Computed values

Compound, Symmetry, Functional, Volume [Å³/atom]
La3Zn2Sn2, Immm, MACE-MPA-0 (machine-learned potential), 29